First-principles data

1. Zn2Au3Ta in No. 123: r2SCAN CIELAB lightness 77, CIELAB a* (+ red, − green) 6, CIE b* 5, chroma (C*_ab) 8
2. Co2Zr3Ge3 in No. 63: r2SCAN computed bandgap 0.0 eV
3. Cs2NiPu3O12 in R-3m: r2SCAN shifted to the HSE06 gap computed onset–gap separation (E_onset − E_gap) 0.04 eV, direct absorption edge (α = 10 μm⁻¹) 2.34 eV, direct contribution to the absorption coefficient at 589 nm 0.00 per μm, ideal PCE at 0.5 μm absorber thickness (direct transitions only) 17.9 %
4. CdRbBr2F in No. 11: HSE06 computed bandgap 4.2 eV
5. C24H32N4O6 in No. 2: r2SCAN+rVV10 number of 2p electrons per nitrogen atom in filled states 3.6, centre of gravity of the occupied N 2p states with respect to the top of the valence band -4.58 eV
6. Ce5C6Br3(001) in No. 12, terminated by Br over Br and Ce and, on the other side, terminated by C over C: r2SCAN avg. surface energy γ_s 0.70 J m-2, azimuthally averaged mean surface stress (tensile > 0) -0.1 N/m
7. TiPt3Zn2 in P-3m1: r2SCAN Ti-site V_zz 0.33 ×10²¹ V/m², EFG asymmetry parameter η at the Ti site 0.00, unsigned quadrupole coupling constant (QCC) of Ti 1.97 MHz, highest Ti NQR frequency 0.423 MHz
8. Sr2Mg2ON2 in R-3m: r2SCAN+U ΔSCF, scaled to measurement estimated position of the lowest-energy 4f–5d absorption of trivalent cerium 2.20 eV
9. Sr3Au2In4 in C2/m: r2SCAN reflectivity (450 nm) 52 %, reflectivity (550 nm) 62 %, reflectivity (633 nm) 61 %, reflectivity (650 nm) 61 %
10. YTb2Tl3Te6 in No. 12: r2SCAN+rVV10 (remark: 4f levels left out) energy above hull (E_hull) 0.0 meV/atom, ρ 7.24 g/cm³, heat of formation with spin-orbit effects included -1.206 eV atom⁻¹
11. brannerite-type V2ZnO6, Al_Zn center: r2SCAN with HSE06 band edges (remark: further charges may be stable) full width at half maximum of the emission band at 300 K for hole capture at charge 0 0.52 eV
12. RhTe2 contact to MoSi2N4 monolayer: r2SCAN+rVV10 unrelaxed work of adhesion 0.285 J m-2, interface distance d 3.521 Å, WF of the contact 5.191 eV, E_vac(with sheet) − E_vac(without sheet) -0.273 eV
13. CoCrB3 in No. 63: r2SCAN bulk modulus K 259 GPa
14. Y3Pd2Au in Cmmm: r2SCAN maximum ρλ over the transport axes 11.3 ×10⁻¹⁶ Ω m²
15. α-NaFeO2-type HfSrN2, +2% biaxial strain in the (0001) plane: HSEsol computed smallest direct gap 1.760 eV
16. Cu2Pt3Fe2 in No. 65: r2SCAN reflectivity (450 nm) 60 %, reflectivity (550 nm) 59 %, reflectivity (633 nm) 62 %, reflectivity (650 nm) 62 %